compound  symmetry  functional  result
hexagonal AlCOY  P63mc  DFT (r2SCAN)  unit cell volume (8 atoms) 107.0 Å³
cubic GeMg2  -  r2SCAN+rVV10  cell volume (Z = 4) 256.3 Å³; volume per atom 21.36 Å³
cubic Au2In3Zn  Pn-3m  optB88-vdW  unit cell volume (Z = 2) 281.7 Å³
Ag5Cu3  Amm2  DFT (PBEsol)  unit cell volume 235.2 Å³; number of atoms in the cell 16; volume per atom 14.70 Å³
orthorhombic AlAs2Ga  Pmc21  DFT (r2SCAN)  unit cell volume (8 atoms) 182.6 Å³
CdSnAsP  I212121  r2SCAN+rVV10  volume of the conventional unit cell 424.5 Å³; number of formula units Z 4; volume per atom 26.53 Å³
tetragonal O6Pb2SnTi  P4mm  DFT (PBEsol)  conventional cell volume 130.3 Å³; number of atoms in the cell 10
orthorhombic O8PbSi2Zr  Pmmm  SevenNet-l3i5 (machine-learned potential)  unit-cell volume (Z = 1) 134.4 Å³; volume per atom 11.20 Å³
trigonal MoP4Ta2Zr  P3m1  r2SCAN+SOC  unit cell volume 128.8 Å³; number of atoms in the cell 8; volume per atom 16.10 Å³
orthorhombic F5KZr  Immm  DFT (LDA)  conventional cell volume 259.9 Å³; number of formula units Z 2
half-Heusler RhSbZr  -  r2SCAN+rVV10  unit cell volume (Z = 4) 247.3 Å³
monoclinic Cu2In3Sb2  C2/m  PET-MAD-S 1.6 (machine-learned potential)  volume of the conventional unit cell (14 atoms) 310.9 Å³; volume per atom 22.21 Å³
cubic AlNi  P213  r2SCAN-L  unit cell volume 96.59 Å³; number of atoms in the cell 8; volume per atom 12.07 Å³
monoclinic BaP2Sb  C2/m  DFT (r2SCAN)  unit cell volume 448.7 Å³; number of atoms in the cell 16
orthorhombic B2Cr2Ni  Immm  DFT (PBEsol)  volume of the conventional unit cell (10 atoms) 85.97 Å³
monoclinic PSe5TiTl  C2/m  PET-OMAD-S (machine-learned potential)  unit cell volume (32 atoms) 844.4 Å³
hexagonal GaRu3  P63/mmc  DFT (LDA)  unit-cell volume 106.4 Å³; number of formula units Z 2
orthorhombic LaNi3Y6  Cmc21  DFT (r2SCAN)  unit cell volume 1028 Å³; number of atoms in the cell 40; volume per atom 25.71 Å³
triclinic BiSbSn2Te5  P1  DFT (PBEsol)  volume of the unit cell 594.2 Å³; number of formula units Z 2
monoclinic MgS4Zn3  Pm  DFT (r2SCAN)  volume of the conventional unit cell 162.8 Å³; number of formula units Z 1
Sr2NiCu  R3m  r2SCAN+rVV10  unit cell volume (hexagonal axes) 352.6 Å³; number of atoms in the cell 12
orthorhombic Br3CsPb  -  DFT (r2SCAN)  volume of the unit cell 769.3 Å³; number of formula units Z 4
orthorhombic GeO4Si  C2221  SevenNet-0 (machine-learned potential)  cell volume V 773.8 Å³; number of atoms in the cell 48
tetragonal GeO4Zr  P-4m2  SevenNet-0 (machine-learned potential)  unit cell volume 66.61 Å³; number of atoms in the cell 6